First-principles data

* Sr$_2$NiRhO$_6$ in I4/m, tetragonal: r²SCAN+U root mean square atomic displacement (O, ∥ c, 298 K) 0.105 angstrom, root-mean-square displacement of oxygen perpendicular to the c axis at 298 K 0.096 angstrom
* Nb$_3$Si in I$\bar{4}$, tetragonal: DFT-r2SCAN root mean square atomic displacement (Nb, ∥ c, 298 K) 0.067 angstrom, root-mean-square displacement of niobium perpendicular to the c axis at 298 K 0.069 angstrom, root mean square atomic displacement (Si, ∥ c, 298 K) 0.070 angstrom, root-mean-square displacement of silicon perpendicular to the c axis at 298 K 0.074 angstrom
* potassium tetrafluorocuprate(II) in Cmce, orthorhombic: DFT-r2SCAN F a-axis RMS displacement at 298 K 0.131 angstrom, √⟨u_b²⟩ of F at 298 K 0.145 angstrom, root mean square atomic displacement (F, ∥ c, 298 K) 0.145 angstrom
* Na$_4$Mg(SCN)$_6$ in P$\bar{3}$1c, trigonal: DFT-r2SCAN root mean square atomic displacement (Na, ∥ c, 298 K) 0.175 angstrom, root-mean-square displacement of sodium perpendicular to the c axis at 298 K 0.196 angstrom, root mean square atomic displacement (Mg, ∥ c, 298 K) 0.138 angstrom, root-mean-square displacement of magnesium perpendicular to the c axis at 298 K 0.132 angstrom, root mean square atomic displacement (C, ∥ c, 298 K) 0.149 angstrom, root-mean-square displacement of carbon perpendicular to the c axis at 298 K 0.146 angstrom
* rubidium metatitanate in Cmce, orthorhombic: DFT-r2SCAN O a-axis RMS displacement at 298 K 0.138 angstrom, √⟨u_b²⟩ of O at 298 K 0.141 angstrom, root mean square atomic displacement (O, ∥ c, 298 K) 0.125 angstrom
* Sr2SbH in P4/nmm: r²SCAN+rVV10 root mean square atomic displacement (Sr, ∥ c, 298 K) 0.102 angstrom, root-mean-square displacement of strontium perpendicular to the c axis at 298 K 0.105 angstrom, root mean square atomic displacement (Sb, ∥ c, 298 K) 0.090 angstrom, root-mean-square displacement of antimony perpendicular to the c axis at 298 K 0.099 angstrom, root mean square atomic displacement (H, ∥ c, 298 K) 0.149 angstrom, root-mean-square displacement of hydrogen perpendicular to the c axis at 298 K 0.160 angstrom
* Na$_2$Cd$_3$Br$_8$ in C2/m, monoclinic: r²SCAN+rVV10 Na a-axis RMS displacement at 298 K 0.185 angstrom, √⟨u_b²⟩ of Na at 298 K 0.169 angstrom, root mean square atomic displacement (Na, ∥ c, 298 K) 0.206 angstrom, Cd a-axis RMS displacement at 298 K 0.180 angstrom, √⟨u_b²⟩ of Cd at 298 K 0.154 angstrom, root mean square atomic displacement (Cd, ∥ c, 298 K) 0.150 angstrom
* TlDyS$_2$ in R$\bar{3}$m, rhombohedral: r²SCAN+rVV10 root mean square atomic displacement (Tl, ∥ c, 298 K) 0.155 angstrom, root-mean-square displacement of thallium perpendicular to the c axis at 298 K 0.144 angstrom, root mean square atomic displacement (Dy, ∥ c, 298 K) 0.099 angstrom, root-mean-square displacement of dysprosium perpendicular to the c axis at 298 K 0.081 angstrom, root mean square atomic displacement (S, ∥ c, 298 K) 0.096 angstrom, root-mean-square displacement of sulfur perpendicular to the c axis at 298 K 0.092 angstrom